r2SCAN+rVV10 run on Zn4TeSe3 (P3m1) finished: unit cell volume = 190.6 Å³, number of atoms in the cell = 8
DFT (r2SCAN) run on Cu1 Nb4 (C2/m) finished: volume of the unit cell (10 atoms) = 169.1 Å³
DFT (PBEsol) run on Ir1 Ru6 Sc4 Ti4 W1 (Fm-3m) finished: volume of the unit cell (128 atoms) = 1947 Å³, volume per atom = 15.21 Å³
GFN1-xTB (tight binding) run on C1 Si7 (Amm2) finished: volume of the unit cell = 305.3 Å³, number of formula units Z = 2, volume per atom = 19.08 Å³
mBEEF run on Pb1 Sn2 Te3 (P-3m1) finished: volume of the unit cell = 195.7 Å³, number of formula units Z = 1, volume per atom = 32.62 Å³
r2SCAN+rVV10 run on Ir1 Nb3 S8 (C2/m) finished: volume of the conventional unit cell (24 atoms) = 461.5 Å³
r2SCAN+rVV10 run on NbRuSb half-Heusler finished: unit-cell volume (Z = 4) = 232.1 Å³, volume per atom = 19.34 Å³
DFT (r2SCAN) run on RbGeIO6 (P312) finished: volume of the unit cell (9 atoms) = 141.2 Å³, volume per atom = 15.69 Å³
DFT (PBEsol) run on stannite-type CuZn2InS4 finished: unit-cell volume (16 atoms) = 319.4 Å³
DFT (PBEsol) run on Mg3 O1 Sn1 (Pm-3m) finished: cell volume V = 81.89 Å³, number of formula units Z = 1
PET-OMAD-S (machine-learned potential) run on La1 Ru1 Si1 (P6_3/mmc) finished: unit cell volume (6 atoms) = 125.6 Å³
rev-vdW-DF2 run on ScSbSe3 (R3m) finished: cell volume V (hexagonal axes) = 381.8 Å³, number of atoms in the cell = 15, volume per atom = 25.45 Å³
hybrid DFT (HSE06) run on Cd1 Ga2 S3 Se1 (P1) finished: unit cell volume = 167.5 Å³, number of atoms in the cell = 7, volume per atom = 23.92 Å³
N12 run on Zn2TiSnO6 (R3) finished: unit cell volume (hexagonal axes, 30 atoms) = 318.7 Å³
SevenNet-0 (machine-learned potential) run on KCd2F5 (Immm) finished: cell volume V (Z = 2) = 248.9 Å³
PET-OMAD-S (machine-learned potential) run on Ga1 In1 N2 (P3m1) finished: volume of the unit cell (4 atoms) = 53.75 Å³
r2SCAN+U run on Bi1 Fe1 O6 Sb1 (P312) finished: volume of the conventional unit cell (Z = 1) = 112.8 Å³
rVV10 run on Ge1 Ni2 Pd1 Pt1 Si1 (P4mm) finished: volume of the unit cell (6 atoms) = 82.81 Å³
DFT (PBEsol) run on Ge1 N4 Ni2 Zr1 (Cm) finished: unit cell volume (Z = 2) = 241.6 Å³
DFT (r2SCAN) run on Ca2 Mg1 Zn3 (R-3m) finished: volume of the unit cell (hexagonal axes) = 386.3 Å³, number of formula units Z = 3
DFT (r2SCAN) run on ScO2 (scandium dioxide) (C2/m) finished: cell volume = 126.5 Å³, number of atoms in the cell = 12
DFT (PBEsol) run on Sb1 Se10 Ta3 (Pmm2) finished: unit-cell volume = 416.3 Å³, number of formula units Z = 1
DFT (r2SCAN) run on Bi2 Li3 Sc1 (P-3m1) finished: unit cell volume = 126.2 Å³, number of atoms in the cell = 6
DFT (PBEsol) run on F3 Ga1 H3 N1 (Aem2) finished: conventional cell volume (Z = 4) = 287.3 Å³